At the PET-OMAD-S (machine-learned potential) level, Be2GeSiAs4 (Fmm2, orthorhombic) shows a unit cell volume of 614.3 Å³ and a number of formula units Z of 4. According to DFT-LDA, B1 ScSe has a cell volume of 152.5 Å³ and a number of atoms in the cell of 8. At the r2SCAN meta-GGA level, CoNiGa2 (P4/mmm, tetragonal) shows a unit cell volume (4 atoms) of 47.52 Å³. At the DFT (PBEsol) level, KAgZnS2 (P2/c, monoclinic) (remark: doubtful: it relaxed to a cell whose proportions differ from the given one's by over 8%) shows a cell volume V of 235.4 Å³, a number of atoms in the cell of 10 and a volume per atom of 23.54 Å³. At the r2SCAN+rVV10 level, 3R-WS2 shows a volume of the conventional unit cell (hexagonal axes) of 162.5 Å³ and a number of formula units Z of 3. At the r2SCAN meta-GGA level, NaZn12 (I4/mmm, tetragonal) shows a cell volume of 398.8 Å³ and a number of formula units Z of 2. According to r2SCAN meta-GGA, Ca2Pt3O8 (R-3m, rhombohedral) has a volume of the conventional unit cell (hexagonal axes) of 515.2 Å³ and a number of formula units Z of 3. According to r2SCAN meta-GGA, Sc2CoIr (Fm-3m, cubic) has a unit cell volume (16 atoms) of 258.4 Å³. At the r2SCAN meta-GGA level, Ta2Ti2GeSi (P4mm) shows a unit cell volume (6 atoms) of 94.90 Å³. At the DFT (PBEsol) level, Ruddlesden-Popper K3Zn2F7 shows a conventional cell volume (24 atoms) of 346.9 Å³ and a volume per atom of 14.46 Å³. At the DFT (PBEsol) level, Na2TlPO4 (I-42m, tetragonal) shows a cell volume V of 231.0 Å³ and a number of atoms in the cell of 16. According to r2SCAN+rVV10, PrPd2In (Fm-3m, cubic) has a unit-cell volume (Z = 4) of 327.4 Å³. According to PBE+D4, Li3Zn (Fm-3m, cubic) has a cell volume of 261.6 Å³ and a number of formula units Z of 4. According to r2SCAN+rVV10, Ag2BeSnSe4 (I-4) has a unit cell volume (16 atoms) of 385.8 Å³. At the r2SCAN+U+rVV10 level, Bi2FeO5 (P2_1, monoclinic) shows a cell volume (Z = 8) of 842.9 Å³. At the r2SCAN meta-GGA level, CrO3 (Ama2, orthorhombic) shows a unit cell volume of 235.5 Å³ and a number of formula units Z of 4.